{"compound": "tetragonal Ru3Si(100) slab", "space_group": "P4/mmm", "system": "terminated by Ru (out of RuSi) over 2 Ru", "method": "r²SCAN", "workfunction [eV]": 4.68}
{"compound": "triclinic TaNbTe4", "space_group": "P1", "method": "HSE", "computed E_gap [eV]": 0.00}
{"compound": "orthorhombic Cd2BeO3", "space_group": "Cmc21", "method": "r²SCAN", "effective mass of electrons [m0]": 0.27}
{"compound": "tetragonal Ba2Pd4Ge3Bi", "space_group": "P-4m2", "method": "r²SCAN", "real part of the dielectric function at 633 nm": -9.8, "imaginary part of the dielectric constant at a wavelength of 633 nm": 14}
{"compound": "monoclinic Cs2PbNp2Se6", "space_group": "C2/m", "method": "r2SCAN+rVV10", "E_f [eV/atom]": -1.47}
{"compound": "half-Heusler HfRhBi", "system": "Hf 4f core level, reference: hafnium, in space group 194", "method": "r²SCAN", "electron binding energy with the valence band edge Ev taken as zero [eV]": 15.14, "core-level shift [eV]": 0.94, "initial-state contribution to the core-level shift [eV]": 0.68, "final-state part of the XPS binding energy shift [eV]": 0.25}
{"compound": "CuMnTe4O10", "space_group": "P42/nbc", "method": "r2SCAN+U", "shortest Te–O bond length [angstrom]": 1.89, "shortest Cu–O bond length [angstrom]": 1.98, "shortest Mn–O bond length [angstrom]": 2.23}
{"compound": "trigonal SrPdTeO6", "space_group": "P312", "system": "T/K = 300", "method": "r²SCAN", "median group velocity vg of the heat carriers in the most thermally resistive direction [km/s]": 1.6, "median phonon scattering time for heat-carrying modes in the direction of poorest heat conduction [ps]": 15}
{"compound": "trigonal NaLiTeCl6", "space_group": "P-31c", "method": "r2SCAN shifted to the HSE06 gap+SOC", "E_onset (direct absorption, α = 1/μm) [eV]": 3.66, "computed blueshift of the absorption onset from the bandgap [eV]": 0.07, "E_onset (direct absorption, α = 10/μm) [eV]": 3.66, "direct absorption coefficient at 589 nm [per μm]": 0.00, "ideal solar cell efficiency for a 0.5 μm thick absorber with direct absorption only [%]": 0.7}
{"compound": "rhombohedral KErO2", "space_group": "R-3m", "system": "T/K = 600", "method": "r²SCAN", "grain-interior phonon thermal conductivity parallel to a at 100 nm grain size [W/(m K)]": 4.7, "κL ∥ b (within one 100 nm grain) [W/(m K)]": 4.7, "lattice contribution to the thermal conductivity along c within one grain of size 100 nm [W/(m K)]": 1.5}
{"compound": "monoclinic C4H6CdO2S4", "space_group": "C2/c", "method": "HSE", "computed Eg (direct) [eV]": 3.38, "computed band-gap energy (incl. SOC) [eV]": 3.36}
{"compound": "trigonal KAgHfCl6", "space_group": "P-31c", "method": "r2SCAN+SOC", "hole-band spin splitting [meV]": 0.00, "coefficient α of the SOC-induced valence-band spin splitting [eV Å]": 0.00, "spin-orbit-induced spin splitting in the conduction band [meV]": 0.00, "conduction band spin splitting parameter αc [eV Å]": 0.00}
{"compound": "Y2GeS", "space_group": "I41/amd", "method": "r²SCAN", "volume per atom [Å3/atom]": 23.5}
{"compound": "monoclinic Tb3Co2Ge4", "space_group": "C2/m", "method": "r²SCAN", "unscreened plasma frequency [eV]": 2.17, "r.m.s. Fermi speed [×10⁵ m/s]": 2.74, "ρλ [×10⁻¹⁶ Ω m²]": 31.2, "minimum plasma frequency [eV]": 1.67, "Drude plasma energy (maximum over directions) [eV]": 2.53, "figure of merit ρλ along the optimal transport axis [×10⁻¹⁶ Ω m²]": 24.0}
{"compound": "cubic Cd3ZnSe4", "space_group": "P-43m", "method": "HSE06+SOC", "S_undoped(900 K) with DOS scattering [uV/K]": -862}
{"compound": "YFe4Ge2", "space_group": "P42/mnm", "system": "neutral Y vacancy, Y-rich", "method": "r²SCAN", "formation energy without structural relaxation [eV]": 4.24, "change in total magnetic moment [Bohr magnetons]": 1.2}
{"compound": "orthorhombic dicalcium aluminate (Ca2Al2O5)", "space_group": "Fmmm", "method": "GGA-PBEsol", "static εr": 11.3}
{"compound": "a-SiO2–GeO2–ZrO2 (58 mol% SiO2, 30 mol% GeO2, 12 mol% ZrO2)", "method": "r2SCAN+rVV10", "remark": "a learned potential made the glass", "mass density ρm [g/cm^3]": 2.984, "modulus of elasticity [GPa]": 56.446, "average coordination number of the cations": 4.125, "bond length averaged over all bonds [angstrom]": 1.714, "formation energy E_f [eV/atom]": -2.655}
{"compound": "rhombohedral Ga10Se13", "space_group": "R3", "method": "r2SCAN+rVV10", "E_f [eV/atom]": -0.66}
{"compound": "tetragonal Pt8Cu", "space_group": "I4/mmm", "system": "nickel replacing platinum (Ni(Pt)) (next to 2 Cu and 10 Pt), doped with 12.5% nickel", "method": "rev-vdW-DF2", "remark": "doubtful", "net spin magnetic moment per cell [Bohr magnetons]": 0.417}
{"compound": "rhombohedral LaY2Zr", "space_group": "R3m", "method": "r²SCAN", "worst-axis resistivity scaling figure of merit ρ0 × λ [×10⁻¹⁶ Ω m²]": 51.8, "spin polarisation of the current [%]": 12}
{"compound": "monoclinic YZr5N6(010) slab", "space_group": "C2/m", "system": "4.9-Å-thick slab", "method": "HSE", "remark": "doubtful: it includes the strain energy of another functional's geometry", "surface formation energy [J m-2]": 3.20}
{"compound": "orthorhombic ScPd4Cu", "space_group": "Cmmm", "method": "r²SCAN", "absolute value of the nuclear quadrupole coupling constant of copper [MHz]": 17.3, "max. NQR freq. (Cu) [MHz]": 8.66}
{"compound": "CuPtGaO4", "space_group": "Imma", "system": "at 600 K", "method": "r²SCAN", "κL,a [W/(m K)]": 3.3, "lattice thermal conductivity along [010] [W/(m K)]": 4.1, "κL,c [W/(m K)]": 3.2}